Task: estimate the DFT-r2SCAN result for HoPd2Ge (Pnma, no. 62).
Answer: E_hull 0.0 meV/atom, density of states at the Fermi level 0.30 per eV per atom, γ_band 2.88 mJ/(mol K²) and crystal density 10.41 g/cm^3

Q: What does r2SCAN+U give for Na3Fe(PO4)2 (C2/c)?
A: The S_vib(50 K) is 17 J/(mol K), the S_vib(100 K) is 66 J/(mol K), the S_vib(200 K) is 174 J/(mol K), the S_vib(298 K) is 263 J/(mol K), the S_vib(600 K) is 459 J/(mol K) and the S_vib(1000 K) is 624 J/(mol K).

Task: estimate the r2SCAN+U result for MnVF5·2H2O (Imma, no. 74).
Answer: S_vib(50 K) 20 J/(mol K), S_vib(100 K) 69 J/(mol K), S_vib(200 K) 168 J/(mol K), S_vib(298 K) 248 J/(mol K), S_vib(600 K) 419 J/(mol K) and S_vib(1000 K) 559 J/(mol K)

Task: estimate the DFT-r2SCAN result for MgCr2Pt9 (P4/mmm, no. 123).
Answer: E_hull 0.0 meV/atom, cohesive energy 5.42 eV/atom, density of states at the Fermi level 0.96 per eV per atom, γ_band 27.1 mJ/(mol K²), crystal density 17.47 g/cm^3 and ΔHf (incl. SOC) -0.419 eV/atom

Q: What does PBEsol+DMFT give for Co2Se (Cmcm, no. 63) (cell parameters taken from Co2Te)?
A: The coefficient of the T-linear term in the electronic heat capacity is 18.645 mJ/(mol K²).

Q: What does PBEsol+DMFT give for FeZn13 (C2/m)?
A: The coefficient of the T-linear term in the electronic heat capacity is 11.89 mJ/(mol K²).

Task: estimate the DFT-r2SCAN result for Ca2Rh3GaGe4 (P-4m2).
Answer: E_hull 115 meV/atom, cohesive energy 4.53 eV/atom, density of states at the Fermi level 0.53 per eV per atom, γ_band 12.5 mJ/(mol K²) and crystal density 6.84 g/cm^3

Q: What does DFT-r2SCAN give for FrCaH3 (Pm-3m)?
A: The heat capacity at 50 K and constant volume is 28.0 J/(mol K), the heat capacity at 100 K and constant volume is 42.0 J/(mol K), the heat capacity at 200 K and constant volume is 63.0 J/(mol K), the heat capacity at 298 K and constant volume is 80.5 J/(mol K), the heat capacity at 600 K and constant volume is 107.5 J/(mol K) and the heat capacity at 1000 K and constant volume is 117.5 J/(mol K).